First-principles data

At the DFT (r2SCAN) level, matlockite-type YOCl (remark: without LO-TO splitting) shows a highest phonon wavenumber at q = 0 (without LO–TO splitting) of 524 cm⁻¹.
At the r2SCAN+rVV10 with HSE06 band edges level, v_S in Bi2Se2S (R3m, no. 160) (remark: further charges may be stable) shows a zero-phonon line for hole capture in charge state 0 of 0.79 eV, a reorganisation energy λ for hole capture by a centre of charge 0 of 0.34 eV, an average phonon energy for hole capture in charge state 0 of 12 meV, a lower bound to the Huang-Rhys S factor for hole capture at a centre in charge state 0 of 29.4, a classical barrier for nonradiative hole capture in charge state 0 of 0.15 eV and an Eem (radiative h⁺ capture, initial charge 0) of 0.45 eV.
According to hybrid DFT (HSE06), NaCdVO4 (Cmcm, no. 63) has a computed minimum vertical gap between the valence and conduction bands of 4.70 eV.
According to DFT (r2SCAN), AgZnGa5 (C2/c, no. 15) has a CIELAB lightness L* of 94, a color coordinate a* of 0.00, a yellowness (b*) of 0.00 and a chroma in the CIE L*a*b* colour space of 1.
According to DFT (r2SCAN), Ag7Zn2Ga2 (Imm2, no. 44) has an unscreened Drude ħω_p of 6.77 eV, a minimum unscreened ħω_p over polarizations of 6.31 eV, a negative of the ratio of the real to the imaginary part of the permittivity at 633 nm of 1.4, an opaque-surface solar absorptance α_sol of 23 %, a visible light transmittance of a 10 nm film of 30 % and a hyperbolic spectral bandwidth Δ(ħω) of 0.00 eV.
According to r2SCAN+rVV10, cubic ScAs(100) deposited on monoclinic SrGa4O7(110) (remark: this method failed a lab check: work of separation) has an ideal work of separation (W_sep) of 1.69 J/m².
At the DFT (r2SCAN) level, BaMnRuAs2 (I-4m2, no. 119) shows a magnitude of e²qQ/h at the Mn site of 30.1 MHz, a highest pure quadrupole resonance frequency of manganese of 9.03 MHz, a Ru-site Vzz of -0.46 ×10²¹ V/m², an EFG asymmetry (Ru) of 0.00, a magnitude of e²qQ/h at the Ru site of 5.14 MHz and a highest pure quadrupole resonance frequency of ruthenium of 1.54 MHz.
At the HSE06 with spin–orbit coupling level, n-type carriers in 4H-SiC (P63mc, no. 186) shows a thermoelectric power at 600 K and a carrier density of 1e+18 cm⁻³ of -573 μV/K, a thermoelectric power at 600 K and a carrier density of 1e+19 cm⁻³ of -377 μV/K, a thermoelectric power at 600 K and a carrier density of 1e+20 cm⁻³ of -200 μV/K and a thermoelectric power at 600 K and a carrier density of 1e+21 cm⁻³ of -83 μV/K.
According to DFT (r2SCAN), LuAgSi (P-62m, no. 189) has an optical absorption per unit volume of a small spherical particle in water between 400 and 700 nm of 11 μm²/μm³ and an optical absorption per unit volume of a small spherical particle in water between 700 and 1350 nm of 3.9 μm²/μm³.
At the vdW-DF2 level, Sc5Ir4Ga (P4/mmm, no. 123) shows a computed bandgap energy of 0.0 eV.
At the WC level, PbWO4 (I41/amd, no. 141) shows an E_f of -1.9 eV per atom. Experimentally, PbWO4 (tetragonal, I41/a) has a formation enthalpy of -1121 kJ/mol, or -1.936 eV/atom.
At the r2SCAN+U level, Cs3Co2F9 (C2/c) shows a 1D u_rms(Cs) at 298 K of 0.149 angstrom, a 1D u_rms(Co) at 298 K of 0.123 angstrom and a 1D u_rms(F) at 298 K of 0.149 angstrom.
According to r2SCAN with HSE06 band edges, HfSi on Si(111), with segregated Li (remark: this method failed its lab check) has an Ec − EF at the interface of 0.07 eV and an EF − Ev at the interface of 1.05 eV.
According to DFT (r2SCAN), neutral v_Mg in Mg3TeO6 (R-3, no. 148) (Mg-rich chemical potentials) has an energy of formation with atoms fixed at their unrelaxed positions of 10.42 eV and a change in net magnetic moment of 2 μ_B.
At the r2SCAN+U+rVV10 shifted to the HSE06 gap level, MnInF3 (P-1) shows a computed excess of the optical onset over the energy gap of 0.61 eV, a direct optical absorption onset E_onset at 10 μm⁻¹ of 2.74 eV, a direct absorption coefficient at 589 nm of 0.00 per μm and an ideal solar cell efficiency η (thickness L = 0.5 μm, direct absorption) of 7.7 %.
At the DFT (r2SCAN) level, Hf2Rh6C (Fm-3m, no. 225) shows an E_f of -0.8 eV per atom.
According to DFT (r2SCAN), LaAlSe2 (Pm, no. 6) has an incompressibility of 61 GPa.
According to DFT (r2SCAN), MgZn2Al (Cmcm, no. 63) has a NN Zn–Zn separation of 2.55 angstrom, a nearest-neighbour Zn–Al distance of 2.59 angstrom and a nearest-neighbour Mg–Al distance of 2.85 angstrom.
According to QSGW, AgIn2AsTe2 (I-4m2) has a computed bandgap energy of 0.7 eV.
According to DFT (r2SCAN), MgZnO2 (I-42d, no. 122) (remark: signs depend on the cell's orientation) has a r63^el of 1.04 pm/V and a r41^el of 1.02 pm/V.
According to r2SCAN+rVV10, Ag3AsSe4 (Pmn21, no. 31) has a dE_g/dP of 21.5 meV/GPa, a computed hydrostatic deformation potential of the gap (dE_g/dlnV) of -0.93 eV, a computed volume deformation potential of the minimum direct band gap of -2.48 eV and a bulk modulus of 43.1 GPa.
At the DFT (r2SCAN) level, Ti5P3O (P63/mcm, no. 193) shows a computed bandgap energy of 0.0 eV.
According to DFT (r2SCAN), La2O2(O2) (C2/m) has a wavenumber of the highest-lying longitudinal polar phonon of 531 cm⁻¹.
According to DFT (r2SCAN), Ba4CaCu2O6(CO3) (Amm2) has a nearest-neighbour C–O distance of 1.29 angstrom, a nearest-neighbour Cu–O distance of 1.79 angstrom, a nearest-neighbour Ca–O distance of 2.21 angstrom and a nearest-neighbour Ba–O distance of 2.77 angstrom.